Calculated properties

ZrSeS₂ (102) [P2₁/m], terminated by half a layer of S, with Se, half a layer of S and Zr beneath / r2SCAN+rVV10 / surface energy per unit area 0.35 J/m²
TaCu (103) [P4/nmm] / r2SCAN+rVV10 / surface energy per unit area 2.61 J/m²
Sc₅Ir₄Ga (041) [Cmmm] / r2SCAN / surface energy per unit area 1.95 J/m²
BaBiO₂(NO₃) [Cm], (041) surface plane / r2SCAN / surface energy per unit area 0.40 J/m²
HfNiSi3 [Cmmm], (100) surface, 7.7 Å film / LDA (remark: doubtful: it includes the strain energy of another functional's geometry) / surface energy per unit area 1.78 J/m²
Mn₅Ga (111) [Cmmm] / r2SCAN / surface energy per unit area 1.66 J/m²
Al₂Ti₅N₃ (01-18) [R-3m] / r2SCAN / surface energy per unit area 2.06 J/m²
NbCr₂GaC₂ (10-10) [P6₃/mmc] / r2SCAN / surface energy per unit area 1.94 J/m²
K₄Hf₅O₁₂ (10-11) [P-3m1] / r2SCAN / surface energy per unit area 1.00 J/m²
Ba(O₂)₂ (barium superoxide) [C2/c], (130) surface plane / r2SCAN+rVV10 / surface energy per unit area 0.39 J/m²
FeGa₅ (001) [I4/mcm], terminated by half a layer of Ga, with 2 Ga beneath / r2SCAN / surface energy per unit area 0.97 J/m²
BaLaTe₂ (11-20) [R-3m], 7.0 Å film / r2SCAN / surface energy per unit area 0.64 J/m²
Ag₂TeS₃ (111) [Cc] / r2SCAN+rVV10 / surface energy per unit area 0.44 J/m²
La6P2Se3S [C2/m], (100) surface, ending in La2PSe over La2SeS / r2SCAN+rVV10 / surface energy per unit area 0.83 J/m²
La2NiRhZn4 [Amm2], (010) surface, ending in La2NiRhZn4 over La2NiRhZn4 / r2SCAN / surface energy per unit area 1.22 J/m²
Ba₂SrSeO₆ (110) [Fm-3m] / r2SCAN / surface energy per unit area 0.94 J/m²
MgCdGe2P4 [I-4], (102) surface / r2SCAN+rVV10 / surface energy per unit area 0.93 J/m²
Na2MgSc2Te5 [P3m1], (11-20) surface / r2SCAN+rVV10 / surface energy per unit area 0.65 J/m²
Sm₂Mo₂C₃ (001) [C2/m] / r2SCAN / surface energy per unit area 1.49 J/m²
Lu₂Mn₁₂P₇ (12-30) [P-6] / r2SCAN / surface energy per unit area 1.67 J/m²
MgZn7In8P8S8 [P1], (13-1) surface / r2SCAN / surface energy per unit area 0.58 J/m²
Ca₂GdO₃ (10-11) [P-3m1] / r2SCAN+rVV10 / surface energy per unit area 1.09 J/m²
LaVO₄ (lanthanum orthovanadate) [I4₁/a], (001) surface plane, 8.9 Å film / HSE06 / surface energy per unit area 0.61 J/m²
Ru₃Pt₂Ni (11-20) [P3m1], 5.4 Å film / HSE06 (remark: doubtful: it includes the strain energy of another functional's geometry) / surface energy per unit area 2.71 J/m²